DFT results

When SnBaF4 (space group Amm2) (on the lattice of BaGeF4) is calculated with SG4, the wavenumber of the lowest-lying optical phonon at the Brillouin zone centre (negative if imaginary) is 88.44 1/cm, the mean electronic dielectric constant ε∞ is 2.874 and the mean long-wavelength refractive index is 1.695. When TlSrBa2O (space group P4/mmm) is calculated with PBEsol, the wavenumber of the lowest-lying optical phonon at the Brillouin zone centre (negative if imaginary) is 46.92 1/cm. When Mo3S3Se2Te (space group P3m1) (+0.8% uniaxial strain along [1-100]) is calculated with GFN1-xTB (tight binding) (remark: doubtful: it relaxed to a cell whose proportions differ from the given one's by over 8%), the wavenumber of the lowest-lying optical phonon at the Brillouin zone centre (negative if imaginary) is 18.98 1/cm. When Ni2Si3 (space group P63/mmc) is calculated with HSE06, the wavenumber of the lowest-lying optical phonon at the Brillouin zone centre (negative if imaginary) is 100.4 1/cm. When SiBr3 (space group R-3) (at 3 GPa) is calculated with rVV10, the wavenumber of the lowest-lying optical phonon at the Brillouin zone centre (negative if imaginary) is 42.00 1/cm. When RhV2Si2 (space group P4/mbm) is calculated with PET-OMat-S (machine-learned potential), the wavenumber of the lowest-lying optical phonon at the Brillouin zone centre (negative if imaginary) is 117.4 1/cm. We ran N12 on CuCd (space group P4/mmm) and found that its wavenumber of the lowest-lying optical phonon at the Brillouin zone centre (negative if imaginary) is 168.0 1/cm. When Al5Cu (space group Pmmm) is calculated with PBEsol, the wavenumber of the lowest-lying optical phonon at the Brillouin zone centre (negative if imaginary) is 98.08 1/cm. We ran PET-OMAD-S (machine-learned potential) on HgCd2Sn2Te5 (space group Imm2) (on the lattice of HgPb2Sn2Te5) and found that its wavenumber of the lowest-lying optical phonon at the Brillouin zone centre (negative if imaginary) is 13.20 1/cm. When MoSeTe (space group P6_3mc) is calculated with r²SCAN+rVV10, the wavenumber of the lowest-lying optical phonon at the Brillouin zone centre (negative if imaginary) is 24.20 1/cm. When Pb3GeSi6 (space group R3m) (on the lattice of Sn3GeSi6) is calculated with PET-OMat-S (machine-learned potential), the wavenumber of the lowest-lying optical phonon at the Brillouin zone centre (negative if imaginary) is 19.35 1/cm. We ran r²SCAN on BiSc2NaO6 (space group R3) and found that its wavenumber of the lowest-lying optical phonon at the Brillouin zone centre (negative if imaginary) is 148.7 1/cm, its mean electronic dielectric constant ε∞ is 4.460, its mean long-wavelength refractive index is 2.112 and its signed birefringence (nε − nω) is -0.082. When ZrS2Br2 (space group C2/m) (+1% biaxial strain in the (001) plane) is calculated with HSE06+D3, the wavenumber of the lowest-lying optical phonon at the Brillouin zone centre (negative if imaginary) is 55.92 1/cm. We ran MACE-MPA-0 (machine-learned potential) on Zn2ScSbO6 (space group R3) and found that its wavenumber of the lowest-lying optical phonon at the Brillouin zone centre (negative if imaginary) is 83.96 1/cm. When V2CSb (space group P6_3/mmc) is calculated with r²SCAN, the wavenumber of the lowest-lying optical phonon at the Brillouin zone centre (negative if imaginary) is 67.18 1/cm. We ran PET-OMAD-S (machine-learned potential) on AlScMg2 (space group P4/mmm) and found that its wavenumber of the lowest-lying optical phonon at the Brillouin zone centre (negative if imaginary) is 175.1 1/cm. When VTaSi2P2 (space group P4mm) is calculated with HSE06, the wavenumber of the lowest-lying optical phonon at the Brillouin zone centre (negative if imaginary) is 129.1 1/cm. When CaRuO4 (space group I41/a) is calculated with PBEsol, the wavenumber of the lowest-lying optical phonon at the Brillouin zone centre (negative if imaginary) is 41.90 1/cm. We ran PBEsol on AgScSrS3 (space group Cmcm) (on the lattice of SrScAgSe3) and found that its wavenumber of the lowest-lying optical phonon at the Brillouin zone centre (negative if imaginary) is -66.11 1/cm, its mean electronic dielectric constant ε∞ is 7.281 and its mean long-wavelength refractive index is 2.698. We ran MACE-MPA-0 (machine-learned potential) on NiMo (space group Pmma) and found that its wavenumber of the lowest-lying optical phonon at the Brillouin zone centre (negative if imaginary) is 51.37 1/cm. When AlGaSc2N4 (space group P4/mmm) is calculated with BEEF-vdW, the wavenumber of the lowest-lying optical phonon at the Brillouin zone centre (negative if imaginary) is 72.59 1/cm. We ran PBEsol on Ga2Ag2GeO6 (space group C2/m) and found that its wavenumber of the lowest-lying optical phonon at the Brillouin zone centre (negative if imaginary) is 69.94 1/cm. We ran r²SCAN on TiAuAl (space group F-43m) and found that its wavenumber of the lowest-lying optical phonon at the Brillouin zone centre (negative if imaginary) is 227.8 1/cm, its average lattice thermal conductivity at 300 K is 24.57 W m-1 K-1 and its lattice thermal conductivity (κxx + κyy + κzz)/3 at 300 K with one isotope per element is 25.02 W m-1 K-1. We ran PBEsol on GaInS2 (space group Pmn2_1) (remark: doubtful: it relaxed to a cell whose proportions differ from the given one's by over 8%) and found that its wavenumber of the lowest-lying optical phonon at the Brillouin zone centre (negative if imaginary) is 51.72 1/cm, its mean electronic dielectric constant ε∞ is 10.19, its average lattice thermal conductivity at 300 K is 4.723 W m-1 K-1, its lattice thermal conductivity (κxx + κyy + κzz)/3 at 300 K with one isotope per element is 4.752 W m-1 K-1 and its mean long-wavelength refractive index is 3.192. We ran PBEsol on HgCa2F6 (space group Immm) (-1.2% biaxial strain in the (001) plane) and found that its wavenumber of the lowest-lying optical phonon at the Brillouin zone centre (negative if imaginary) is 97.70 1/cm, its mean electronic dielectric constant ε∞ is 2.732 and its mean long-wavelength refractive index is 1.653. We ran EAM (force field) on Pt5W (space group P-62m) and found that its wavenumber of the lowest-lying optical phonon at the Brillouin zone centre (negative if imaginary) is 51.71 1/cm. We ran rVV10 on B2Cl3I3 (space group Pm) (at 3 GPa) and found that its wavenumber of the lowest-lying optical phonon at the Brillouin zone centre (negative if imaginary) is 38.68 1/cm. When AlGa3P2As2 (space group Pmm2) (at 0.5 GPa) is calculated with r²SCAN, the wavenumber of the lowest-lying optical phonon at the Brillouin zone centre (negative if imaginary) is 74.22 1/cm, the mean electronic dielectric constant ε∞ is 9.570 and the mean long-wavelength refractive index is 3.094. We ran PET-OMat-S (machine-learned potential) on Ba2TiGeO6 (space group Fm-3m) and found that its wavenumber of the lowest-lying optical phonon at the Brillouin zone centre (negative if imaginary) is 104.9 1/cm. We ran r²SCAN+D3(BJ) on SnHf2S5Te (space group P1) and found that its wavenumber of the lowest-lying optical phonon at the Brillouin zone centre (negative if imaginary) is 53.75 1/cm. When PbBaSe2 (space group P6_3/mmc) (on the lattice of BaCaSe2) is calculated with PBEsol, the wavenumber of the lowest-lying optical phonon at the Brillouin zone centre (negative if imaginary) is 37.28 1/cm. We ran MACE-MPA-0 (machine-learned potential) on AlNb5 (space group Cmmm) (at 7.5 GPa) and found that its wavenumber of the lowest-lying optical phonon at the Brillouin zone centre (negative if imaginary) is 104.1 1/cm.